Calculated properties

Calculations on Au6Sn12Ge (space group R-3) with DFT-r2SCAN yield a gold 5d occupation number per atom of 9.6, a centroid of the occupied Au 5d PDOS (EF = 0) of -5.34 eV, a tin 5s occupation number per atom of 1.7, a centroid of the occupied Sn 5s PDOS (EF = 0) of -6.98 eV, a tin 5p occupation number per atom of 2.5 and a centroid of the occupied Sn 5p PDOS (EF = 0) of -3.37 eV.
Calculations on orthorhombic Sc4IrTe (space group Pnma, orthorhombic) with DFT-r2SCAN yield a scandium 3d occupation number per atom of 1.9, a centroid of the occupied Sc 3d PDOS (EF = 0) of -1.81 eV, an iridium 5d occupation number per atom of 8.1, a centroid of the occupied Ir 5d PDOS (EF = 0) of -3.09 eV, a tellurium 5s occupation number per atom of 1.7 and a centroid of the occupied Te 5s PDOS (EF = 0) of -12.68 eV.